Computed values

Formula & Space group & Case & Method & Remark & Result \\
\hline
chalcopyrite MgSiAs2 & - & bands: hse06, direction: fastest, kelvin: 300, field: 100, length: 50, height: 0.05 & ensemble Monte Carlo (on r2SCAN's valleys corrected by HSE06, with an input set by hand) & with an input chosen by hand & electron vd,max 0.79 10⁷ cm/s; field strength at which the electron drift velocity rises to 90% of its maximum 46 kV/cm; relative decrease in electron velocity between the peak-velocity field and twice that field 12 %; electron drift velocity vd at E = 100 kV/cm 0.78 10⁷ cm/s; average electron energy at 100 kV/cm 0.184 eV; average electron transit velocity for the first 50 nm traveled in a 100 kV/cm field 0.90 10⁷ cm/s \\
Cu2MgSiSe4 & #31 & - & ensemble Monte Carlo (on r2SCAN's valleys corrected by HSE06) & - & electron vd,max 1.38 10⁷ cm/s; average electron transit velocity for the first 50 nm traveled in a 100 kV/cm field 2.19 10⁷ cm/s; electron drift velocity vd at E = 100 kV/cm 0.83 10⁷ cm/s \\